Task: estimate the r2SCAN result for orthorhombic NbRuB in Pmma, #51.
Answer: width of the photon-energy range with indefinite permittivity 0.00 eV, C* (CIE L*C*h) 1, perceptual lightness L* 80.4, a* 1, b* color value (+ yellow, − blue) 0.0 and ratio of the two largest principal plasma energies (smaller/larger) 0.54

Q: What does r2SCAN give for LiY6Ni2 in Immm?
A: The width of the photon-energy range with indefinite permittivity is 0.00 eV, the C* (CIE L*C*h) is 3, the perceptual lightness L* is 79, the a* is 2, the b* color value (+ yellow, − blue) is 2 and the lowest plasma energy ħω_p over all polarisations is 1.28 eV.

Task: estimate the r2SCAN result for Ti4SiN3 in P63/mmc.
Answer: width of the photon-energy range with indefinite permittivity 0.00 eV, C* (CIE L*C*h) 13, perceptual lightness L* 86, a* -6, b* color value (+ yellow, − blue) 12 and lowest plasma energy ħω_p over all polarisations 4.26 eV

Task: estimate the r2SCAN result for cubic ScCu₂Al in Fm-3m, #225.
Answer: width of the photon-energy range with indefinite permittivity 0.00 eV, C* (CIE L*C*h) 19, perceptual lightness L* 76, a* 5, b* color value (+ yellow, − blue) 19 and lowest plasma energy ħω_p over all polarisations 5.14 eV